Task: estimate the HSE06 + SOC result for yttrium nitride (YN) (#194).
Answer: S$_{undoped}$(900 K) with DOS scattering 26 uV/K

Task: estimate the r²SCAN result for SrTiGeO5 (P21/c).
Answer: m$_{e}$* (3° from [001]) 0.95 m0, electron mass parallel to the b-axis 2.1 m0 and m$_{e}$* at 3° from the (100) plane normal 3.3 m0

Task: estimate the r²SCAN+rVV10 result for Rb2MgHF3 (Immm).
Answer: hole effective mass (harmonic mean over directions) 2.236 m0

Q: What does HISS give for the Ti$_{2}$Fe$_{3}$Pt$_{4}$ (001) surface (#12) (23.0 Å thick) (remark: doubtful: it includes the strain energy of another functional's geometry)?
A: The specific surface energy is 1.84 J m⁻².

Task: estimate the r²SCAN+rVV10 result for Cs3Pr2NdSe6 (C2/m).
Answer: electron effective mass 0.49 m0

Q: What does r²SCAN give for Ba2SrSi6 (P6/mmm)?
A: The elastic tensor component C$_{11}$ is 68.9 GPa, the elastic tensor component C$_{12}$ is 63.3 GPa, the elastic tensor component C$_{13}$ is 32.0 GPa, the elastic tensor component C$_{33}$ is 99.6 GPa and the elastic tensor component C$_{44}$ is 41.5 GPa.

Q: What does r²SCAN give for Ag$_{2}$ZnSiSe$_{4}$ (#82)?
A: The energy above the ground-state hull is 6 meV per atom, the E$_{coh}$ is 3.22 eV per atom and the density is 5.38 g/cm³.

Q: What does r²SCAN give for SrIrN (#131)?
A: The ρ × λ (worst axis) is 227 ×10⁻¹⁶ Ω m².

Q: What does HSE give for Al6NP4As (P3m1)?
A: The computed energy gap is 1.06 eV.

Task: estimate the r²SCAN+rVV10 result for Tl3Ge3S2 (P-3m1).
Answer: mean atomic volume 27.1 Å3/atom

Q: What does HSE give for a selenium substitutional on bromine (Se$_{\mathrm{Br}}$) in cesium cadmium bromide (CsCdBr$_{3}$) (#194)?
A: The (+3/+1) transition level above the valence band is 0.48 eV, the (+3/+1) transition level below the conduction band is 3.64 eV, the (+1/0) donor level above the valence band is 1.61 eV, the (+1/0) donor level below the conduction band is 2.51 eV, the (0/-1) acceptor level above the valence band is 1.72 eV and the (0/-1) acceptor level below the conduction band is 2.40 eV.

Q: What does GGA-PBEsol give for AlGeTaO6 (#102) (under uniaxial strain of +3% in the [001] direction, other dimensions fixed)?
A: The computed minimum vertical band gap is 1.772 eV.

Q: What does r²SCAN give for Y$_{4}$As$_{3}$Bi (#65)?
A: The D(E) averaged from about 0.2 eV below to about 0.2 eV above E$_{F}$ is 0.091 states/eV per atom.

Q: What does r²SCAN give for amorphous silicon strontium oxynitride (Sr/(Si+Sr) = 0.31, N/(N+O) = 0.31) (remark: a learned potential made the glass)?
A: The computed electronic gap counting tail states is 3.439 eV.

Task: estimate the r²SCAN+rVV10 result for the (01-12) surface of BaCa2MgSi2O8 (P-3).
Answer: specific surface energy 1.32 J m⁻²

Task: estimate the r²SCAN+rVV10 result for HgPuH2Cl8 (P-1).
Answer: size of the spin moment per plutonium atom with spin-orbit interaction included 3.66 μ_B and net μ$_{spin}$ (SOC) 3.85 μB per formula unit